According to r2SCAN+rVV10, Ir$_3$Te$_8$ [R$\bar{3}$] has an imaginary part of the interband dielectric function at 0.5 eV of 1.2, an imaginary part of the interband dielectric function at 0.75 eV of 4.0, an imaginary part of the interband dielectric function at 1 eV of 10, an imaginary part of the interband dielectric function at 1.25 eV of 11, an imaginary part of the interband dielectric function at 1.5 eV of 15 and an imaginary part of the interband dielectric function at 2 eV of 19.
According to r2SCAN meta-GGA, IrCaGe [P4/nmm] has an imaginary part of the interband dielectric function at 0.5 eV of 10, an imaginary part of the interband dielectric function at 0.75 eV of 3.3, an imaginary part of the interband dielectric function at 1 eV of 6.8, an imaginary part of the interband dielectric function at 1.25 eV of 16, an imaginary part of the interband dielectric function at 1.5 eV of 21 and an imaginary part of the interband dielectric function at 2 eV of 15.
At the r2SCAN meta-GGA level, Rh$_5$CaAs$_2$ [Immm] shows an imaginary part of the interband dielectric function at 3 eV of 12 and an imaginary part of the interband dielectric function at 5 eV of 5.8.
According to r2SCAN meta-GGA, ZnPdTb [P$\bar{6}$2m] has an imaginary part of the interband dielectric function at 0.5 eV of 105, an imaginary part of the interband dielectric function at 0.75 eV of 65, an imaginary part of the interband dielectric function at 1 eV of 36, an imaginary part of the interband dielectric function at 1.25 eV of 25, an imaginary part of the interband dielectric function at 1.5 eV of 18 and an imaginary part of the interband dielectric function at 2 eV of 12.
At the r2SCAN meta-GGA level, Al$_2$Ca$_2$Ge$_3$ [C2/m] shows an imaginary part of the interband dielectric function at 0.5 eV of 20, an imaginary part of the interband dielectric function at 0.75 eV of 8.9, an imaginary part of the interband dielectric function at 1 eV of 7.6, an imaginary part of the interband dielectric function at 1.25 eV of 5.5, an imaginary part of the interband dielectric function at 1.5 eV of 6.8 and an imaginary part of the interband dielectric function at 2 eV of 11.
At the r2SCAN+rVV10 level, La$_6$P$_3$TeSe$_2$ [C2/m] shows an imaginary part of the interband dielectric function at 0.5 eV of 6.4, an imaginary part of the interband dielectric function at 0.75 eV of 10, an imaginary part of the interband dielectric function at 1 eV of 3.7, an imaginary part of the interband dielectric function at 1.25 eV of 1.6, an imaginary part of the interband dielectric function at 1.5 eV of 0.92 and an imaginary part of the interband dielectric function at 2 eV of 0.98.
According to r2SCAN meta-GGA, GaMg$_2$As [Cm] has an imaginary part of the interband dielectric function at 0.5 eV of 6.2, an imaginary part of the interband dielectric function at 0.75 eV of 6.7, an imaginary part of the interband dielectric function at 1 eV of 7.2, an imaginary part of the interband dielectric function at 1.25 eV of 6.4, an imaginary part of the interband dielectric function at 1.5 eV of 12 and an imaginary part of the interband dielectric function at 2 eV of 15.
At the r2SCAN meta-GGA level, Al$_2$FeCr [Fm$\bar{3}$m] shows an imaginary part of the interband dielectric function at 3 eV of 11 and an imaginary part of the interband dielectric function at 5 eV of 7.1.
According to r2SCAN meta-GGA, IrRuBaB$_2$ [I$\bar{4}$m2] has an imaginary part of the interband dielectric function at 0.5 eV of 2.5, an imaginary part of the interband dielectric function at 0.75 eV of 7.1, an imaginary part of the interband dielectric function at 1 eV of 6.0, an imaginary part of the interband dielectric function at 1.25 eV of 5.9, an imaginary part of the interband dielectric function at 1.5 eV of 6.2 and an imaginary part of the interband dielectric function at 2 eV of 8.6.
According to r2SCAN meta-GGA, CuScSi [Pnma] has an imaginary part of the interband dielectric function at 3 eV of 13 and an imaginary part of the interband dielectric function at 5 eV of 9.5.
According to r2SCAN meta-GGA, Au$_2$MgSrGe$_2$ [P$\bar{3}$m1] has an imaginary part of the interband dielectric function at 0.5 eV of 32, an imaginary part of the interband dielectric function at 0.75 eV of 19, an imaginary part of the interband dielectric function at 1 eV of 23, an imaginary part of the interband dielectric function at 1.25 eV of 22, an imaginary part of the interband dielectric function at 1.5 eV of 17 and an imaginary part of the interband dielectric function at 2 eV of 13.
At the r2SCAN meta-GGA level, CuThSi [P$\bar{6}$m2] shows an imaginary part of the interband dielectric function at 3 eV of 13 and an imaginary part of the interband dielectric function at 5 eV of 7.5.